First-principles data

r2SCAN predicts that BaCaZr2O6 (P4/mmm) has a hole effective mass m_h* in the (001) plane of 2.1 mₑ and an effective hole mass along the crystallographic c axis of 1.8 mₑ. r2SCAN+U+rVV10 predicts that FeZrBr7 (Pc) has a mean Bader basin volume V_Bader of Fe of 12.5 Å^3, a mean Bader basin volume V_Bader of Zr of 13.2 Å^3 and a mean Bader basin volume V_Bader of Br of 38.2 Å^3.